Calculated properties

At the HSE06+D3 level, C6H10Cl4N4Sn (P-1, #2) (remark: doubtful: two programs disagree under rVV10) shows a cell length b of 7.435 Å.